formula & space group & functional & remark & E$_{ads}$(dissociated H$_{2}$O, adjacent fragments, r2SCAN) [eV] \\
\hline
(010)-oriented Mn$_{5}$Fe surface & Cmmm & r2SCAN meta-GGA & on (010), next to Mn & -1.56 \\